| Compound | Space group | Method | Result |
|---|---|---|---|
| Na$_{2}$RbAsO$_{4}$ | I222, no. 23 | PBEsol | unit cell volume 251.7 Å³; number of atoms in the cell 16 |
| Ni$_{2}$AlRu$_{3}$ | P3m1, no. 156 | HISS | cell volume V 74.07 Å³; number of atoms in the cell 6 |